Within DFT-r2SCAN, Al2MgSiN4 (Pmn21) is found to have a mean surface energy of the equilibrium shape of 2.434 J/m², a share of the equilibrium shape on its main form of face of 34 %, a flatness of the equilibrium shape of 1.11 and a formation energy of a 5 nm particle of -1.285 eV per atom.